Simulation summary

rock-salt PbTe (Fm-3m) / r2SCAN / fixed-lattice dE_VBM/dT at 300 K -0.03 meV/K / shift of the valence band top due to zero-point vibrations in a fixed cell 7 meV / valence band edge shift at 300 K (fixed lattice) -1 meV
SrMg2(PO4)2 (P-3) / r2SCAN / fixed-lattice dE_CBM/dT at 300 K -0.48 meV/K / zero-point renormalization of the conduction band minimum at fixed lattice parameters -231 meV / CBM renormalization at 300 K without thermal expansion -321 meV
ordered Hf0.5Zr0.5O2 (P-1) / r2SCAN / fixed-lattice dE_CBM/dT at 300 K -0.13 meV/K / zero-point renormalization of the conduction band minimum at fixed lattice parameters -216 meV / CBM renormalization at 300 K without thermal expansion -230 meV
Ga2TeS2 (I41md) / r2SCAN / fixed-lattice dE_VBM/dT at 300 K 0.43 meV/K / shift of the valence band top due to zero-point vibrations in a fixed cell 69 meV / valence band edge shift at 300 K (fixed lattice) 168 meV
InNbO4 (P2/c) / r2SCAN / fixed-lattice dE_VBM/dT at 300 K 0.42 meV/K / shift of the valence band top due to zero-point vibrations in a fixed cell 266 meV / valence band edge shift at 300 K (fixed lattice) 334 meV
Th3P4 (I-43d) / r2SCAN / fixed-lattice dE_VBM/dT at 300 K 0.14 meV/K / shift of the valence band top due to zero-point vibrations in a fixed cell 34 meV / valence band edge shift at 300 K (fixed lattice) 59 meV
MgB4 (Pnma) / r2SCAN / fixed-lattice dE_VBM/dT at 300 K -0.01 meV/K / shift of the valence band top due to zero-point vibrations in a fixed cell 4 meV / valence band edge shift at 300 K (fixed lattice) 2 meV
C-type Lu2Si2O7 / r2SCAN / fixed-lattice dE_VBM/dT at 300 K 0.67 meV/K / shift of the valence band top due to zero-point vibrations in a fixed cell 421 meV / valence band edge shift at 300 K (fixed lattice) 532 meV